## CsHoO₂ (P6₃/mmc, hexagonal)
r2SCAN results
cell volume per atom: 18.2 A^3/atom

## FNpO₄P (C2/m, monoclinic)
r2SCAN results
m_h* along a: 8.3 m_e
hole mass along the b-axis: 14 m_e

## AlN (F-43m), V on Al's site
r2SCAN with HSE06 band edges results
(+2/+1) double donor level above the valence band: 1.95 eV
(+2/+1) double donor level below the conduction band: 2.60 eV
(+1/0) donor level above the valence band: 2.85 eV
donor ionization energy (+1/0): 1.71 eV

## As₂Ga₂InN (Imm2, orthorhombic)
PBEsol results
remark: without LO-TO splitting
ω_max(Γ): 434 1/cm